Calculated properties

At the r²SCAN+U level, NiOsO4 (space group Cmmm) shows a magnetic moment of 0.00 μB/formula unit.